[MGGAC] Zr2RuGe2 (P4/mbm), +1% uniaxial strain along [110]: mean density of states in a window of roughly ±0.2 eV centred on EF = 0.316 states/eV per atom
[hybrid DFT (HSE06)] BaMgAuAg (R3m), (11-20) face, 4.7 Å film: mean density of states in a window of roughly ±0.2 eV centred on EF = 0.317 states/eV per atom
[DFT (r2SCAN)] LaSc5Zn4 (P4/mmm), (110) face, 7.0 Å film: mean density of states in a window of roughly ±0.2 eV centred on EF = 1.194 states/eV per atom
[PBEsol+SOC] TbRh2Ge2 (I4/mmm), (100) surface, 8.2 Å film: mean density of states in a window of roughly ±0.2 eV centred on EF = 1.989 states/eV per atom, largest local spin magnetic moment μ_spin = 5.635 μB, largest single-atom μ_orb (magnitude) = 1.934 μB
[hybrid DFT (HSE06)] Sn2PbSi (R3m): mean density of states in a window of roughly ±0.2 eV centred on EF = 0.111 states/eV per atom
[DFT (r2SCAN)] Ru3NiSi4 (R3): mean density of states in a window of roughly ±0.2 eV centred on EF = 0.616 states/eV per atom
[DFT-PBEsol] Hf2TaC2N (Imm2): mean density of states in a window of roughly ±0.2 eV centred on EF = 0.269 states/eV per atom
[DFT-PBEsol] ScInSi2 (P-3m1): mean density of states in a window of roughly ±0.2 eV centred on EF = 0.353 states/eV per atom